Computed values

ZrTiPt in Imma by DFT (r2SCAN) => elastic stiffness constant C11 233 GPa, elastic stiffness constant C12 88.9 GPa, elastic stiffness constant C13 154 GPa, elastic stiffness constant C22 362 GPa, elastic stiffness constant C23 90.2 GPa, elastic stiffness constant C33 280 GPa
SrAuSi3 in Fmm2 by HSE12+SOC => DOS near E_F (about ±0.4 eV) 0.178 states/eV per atom
CsNb(PO4)2 in C2/m, conduction electrons by r2SCAN with spin–orbit coupling => Seebeck coefficient (1e+18 cm⁻³ doping, 900 K) -759 μV K⁻¹, Seebeck coefficient (1e+19 cm⁻³ doping, 900 K) -561 μV K⁻¹, Seebeck coefficient (1e+20 cm⁻³ doping, 900 K) -364 μV K⁻¹, Seebeck coefficient (1e+21 cm⁻³ doping, 900 K) -175 μV K⁻¹
Ba4Rh3ZrO12 in R-3m by hybrid DFT (HSE06) => calculated band gap 0.0 eV
In3Ga2Al2As7 in R3m by hybrid DFT (HSE06) => calculated direct band gap 0.965 eV
KBeCrS3 in Cmcm by hybrid DFT (HSE06) => calculated band gap 2.4 eV
HfIrAs in Pnma by r2SCAN+rVV10 => D_calc 15.26 g/cm³, ΔE vs. competing phases 95 meV per atom, cohesion energy 6.69 eV per atom, N(E_F) 0.12 per eV per atom
TiSn3O8 in Immm, substitutional aluminum on the titanium site (Al(Ti)) by r2SCAN with HSE06 band edges (remark: further charges may be stable) => zero-phonon line for electron capture in charge state 0 2.99 eV, relaxation energy for electron capture in charge state 0 1.00 eV, mean energy of the phonons coupled to electron capture by a center of charge 0 57 meV, HR factor S, lower limit (e⁻ capture, charge state 0) 17.6, classical barrier for electron capture by multiphonon emission at a center of charge 0 0.99 eV, free-to-bound emission peak (radiative electron capture, initial q = 0) 1.99 eV
CdZnSn2As4 in I-4, electrons by r2SCAN with spin–orbit coupling (remark: The undoped crystal's own electrons and holes change the coefficient by 10 μV/K or more up to 10¹⁸ per cm³ at 600 K and up to 10¹⁸ at 900 K, and the second set's often at heavier doping and lower temperature too. Those values hang on the gap, and on giving electrons and holes the same relaxation time. r2SCAN usually makes a gap too narrow. HSE06 gives these bands a gap of 0.45 eV) => Seebeck coefficient (1e+18 cm⁻³ doping, 900 K) -81 μV K⁻¹, Seebeck coefficient (1e+19 cm⁻³ doping, 900 K) -103 μV K⁻¹
Ga2UBr6 in P21/c by r2SCAN+U => convex hull distance ΔE_hull 98 meV per atom, D_calc 4.53 g/cm³
Ca2AuGa3Al4 in P-4m2 by DFT (r2SCAN) => main component V_zz of the EFG tensor at Ca 0.62 ×10²¹ V/m², Ca-site field-gradient asymmetry parameter 0.96, absolute value of the nuclear quadrupole coupling constant of calcium 0.614 MHz, position of the highest-frequency peak in the calcium NQR spectrum 0.119 MHz
LaTiN2 in P4/mmm, on the lattice of LaMoN2 by vdW-DF-C09 => calculated band gap 0.0 eV